Within r2SCAN+rVV10, InGaAs2 (112) (P-4m2) [zincblende (110)] with a Ba3As14 (010) (P2_1/c) overlayer is found to have a work of separation of 0.57 J/m², a shortest distance across of 2.57 Å and an interface dipole of -0.44 eV.

Im-3m Li(110) on Cmcm CaTi2O4(001) was studied in r2SCAN+rVV10, where its work of separation equals 1.50 J/m², its shortest distance across equals 1.87 Å and its contact potential equals 0.326 eV.

Within r2SCAN+rVV10, WS2 (0001) (P6_3/mmc) with a ScCl3 (0001) (R-3) overlayer is found to have a work of separation of 0.23 J/m², a shortest distance across of 3.47 Å and an interface dipole of -0.04 eV.

Within r2SCAN+rVV10, Fe(110) on TiO2-ended BaTiO3(001) (cubic perovskite structure) (remark: this method failed a lab check: a work of adhesion's change between two substrates) is found to have a work of separation of 2.14 J/m², a work of adhesion (at most twice the metal's surface energy) of 2.14 J/m² and a contact angle of 104 degrees.

BaTiO3 (100) (P4mm) with a SrZrO3 (100) (Pm-3m) overlayer was studied in r2SCAN+rVV10, where its work of separation equals 3.17 J/m², its shortest distance across equals 1.91 Å and its interface dipole equals -2.47 eV.

Pm-3m BaSnO3(110) on Pm-3m SrZrO3(110), fit 2 was studied in r2SCAN+rVV10, where its work of separation equals 3.15 J/m², its shortest distance across equals 2.06 Å and its interface dipole equals 0.160 eV.

Al4C3 (0001) (R-3m) with a SrTiO3 (100) (Pm-3m) overlayer was studied in r2SCAN+rVV10, where its work of separation equals 1.79 J/m², its shortest distance across equals 1.89 Å and its interface dipole equals 0.04 eV.

Within r2SCAN+rVV10, YPt3 (100) (Pm-3m) with a FePt (001) (P4/mmm) overlayer is found to have a work of separation of 4.74 J/m², a shortest distance across of 2.40 Å and a contact potential of -0.84 eV.

Cu3NbSe4 (110) (P-43m) with a K2Te (110) (Fm-3m) overlayer was studied in r2SCAN+rVV10, where its work of separation equals 1.00 J/m², its shortest distance across equals 2.48 Å and its interface dipole equals -0.785 eV.

Sc (0001) in contact with V2C (111) (ζ-Fe2N type) was studied in r2SCAN+rVV10, where its work of separation equals 3.62 J/m², its work of adhesion (at most twice the metal's surface energy) equals 3.00 J/m², its contact angle equals 0 degrees and its spacing equals 1.44 Å.

Within r2SCAN+rVV10, Fd-3m PrPt2(110) on Pbam Ru5Si3(010) is found to have a work of separation of 3.94 J/m², a shortest distance across of 2.44 Å and a contact potential of -1.30 eV.

MnSb (10-10) (P6_3/mmc) with a LuPd (110) (Pm-3m) overlayer was studied in r2SCAN+rVV10, where its work of separation equals 1.84 J/m², its shortest distance across equals 2.64 Å and its contact potential equals -1.11 eV.